Calculated properties

When Cr2Rh3Pt4 in C2/m is calculated with r²SCAN, the highest pure quadrupole resonance frequency of chromium is 0.346 MHz. We ran r²SCAN on TiRhPdAl in I-4m2 and found that its highest pure quadrupole resonance frequency of palladium is 7.71 MHz, its electric field gradient Vzz at Al is 0.20 ×10²¹ V/m², its asymmetry parameter of the electric field gradient at Al is 0.00, its Al NQCC (absolute value) is 0.702 MHz and its highest pure quadrupole resonance frequency of aluminum is 0.211 MHz.